{"formula": "MgAl2TiO6", "sg": "P-3m1", "xc": "r2SCAN meta-GGA", "cell volume V (Z = 1) [Å³]": 111.1}
{"formula": "VU2Tl3S6", "sg": "C2/m, monoclinic", "xc": "r2SCAN meta-GGA", "cell volume V [Å³]": 611.3, "number of atoms in the cell": 24}
{"formula": "Ti3CuN2", "sg": "P63/mmc, hexagonal", "xc": "r2SCAN meta-GGA", "cell volume V (12 atoms) [Å³]": 137.3, "volume per atom [Å³]": 11.44}
{"formula": "Ga3Hg4MgCa2", "sg": "P-4m2, tetragonal", "xc": "r²SCAN+SOC", "cell volume V [Å³]": 226.0, "number of atoms in the cell": 10}
{"formula": "GeBi2Sb2Te7", "sg": "P-3m1, trigonal", "xc": "rev-vdW-DF2", "cell volume V (12 atoms) [Å³]": 389.7, "volume per atom [Å³]": 32.48}
{"formula": "Sc2Co", "sg": "I4/mcm", "xc": "r2SCAN meta-GGA", "cell volume V (Z = 4) [Å³]": 222.1, "volume per atom [Å³]": 18.51}
{"formula": "Ni3Pt4Ta2", "sg": "C2/m, monoclinic", "xc": "PET-OMat-S (machine-learned potential)", "cell volume V (Z = 2) [Å³]": 258.7}
{"formula": "AuCu5Li4As2Cl2", "sg": "I4/mmm, tetragonal", "xc": "r2SCAN meta-GGA", "cell volume V (28 atoms) [Å³]": 437.6, "volume per atom [Å³]": 15.63}
{"formula": "LaTlSe2", "sg": "P63/mmc, hexagonal", "xc": "r²SCAN+rVV10", "cell volume V [Å³]": 254.0, "number of formula units Z": 2, "volume per atom [Å³]": 31.75}
{"formula": "Zn3W3O8", "sg": "R-3m, rhombohedral", "xc": "DFT (PBEsol)", "cell volume V (hexagonal axes) [Å³]": 454.4, "number of atoms in the cell": 42}
{"formula": "C18H16N6", "sg": "P21/c", "xc": "r²SCAN+rVV10", "cell volume V [Å³]": 752.0, "number of formula units Z": 2, "volume per atom [Å³]": 9.400}
{"formula": "Al5Ga2P4As3", "sg": "R3m, rhombohedral", "xc": "DFT (PBEsol)", "cell volume V (hexagonal axes, Z = 3) [Å³]": 899.1}
{"formula": "LaGdO3", "sg": "P2/c", "xc": "DFT (PBEsol)", "cell volume V (20 atoms) [Å³]": 297.6}
{"formula": "SnIn2Au3", "sg": "C2/m, monoclinic", "xc": "PET-OMAD-S (machine-learned potential)", "cell volume V [Å³]": 249.4, "number of atoms in the cell": 12, "volume per atom [Å³]": 20.79}
{"formula": "SnAlAuTe4", "sg": "I-4, tetragonal", "xc": "r2SCAN meta-GGA", "cell volume V (14 atoms) [Å³]": 464.7, "volume per atom [Å³]": 33.19}
{"formula": "NbO5As", "sg": "P4/n, tetragonal", "xc": "HSE06 hybrid DFT", "cell volume V [Å³]": 180.7, "number of atoms in the cell": 14}